Computed values

crystal  space group  method  net moment [μB per atom]
VSiO3  No. 15  r2SCAN+U  0.00